Zr<sub>2</sub>PtNiGe<sub>2</sub> (#160) was studied in DFT (PBEsol), where its volume of the conventional unit cell (hexagonal axes, Z = 3) equals 321.8 Å³.
SnGe<sub>3</sub>O<sub>8</sub> (#12) was studied in rigid-ion Morse (force field), where its volume of the conventional unit cell (24 atoms) equals 240.0 Å³.
Within r²SCAN+rVV10, C2H8Cl2N4NiS2 (Cc) is found to have a volume of the conventional unit cell of 936.3 Å³, a number of atoms in the cell of 76 and a volume per atom of 12.32 Å³.
Within DFT (PBEsol), YAl<sub>3</sub>N<sub>4</sub> (#65) is found to have a volume of the conventional unit cell of 158.9 Å³ and a number of formula units Z of 2.
Within r2SCAN meta-GGA, Hf<sub>2</sub>Au (#139) is found to have a volume of the conventional unit cell (6 atoms) of 121.6 Å³ and a volume per atom of 20.26 Å³.
BeHgGeTe<sub>4</sub> (#82) was studied in HISS, where its volume of the conventional unit cell equals 419.4 Å³, its number of atoms in the cell equals 14 and its volume per atom equals 29.96 Å³.
Fe3CoN4 (P-43m) was studied in AM05, where its volume of the conventional unit cell (Z = 1) equals 73.23 Å³ and its volume per atom equals 9.153 Å³.
Within r2SCAN meta-GGA, ScTi<sub>2</sub>N<sub>2</sub> (#71) is found to have a volume of the conventional unit cell of 123.3 Å³ and a number of formula units Z of 2.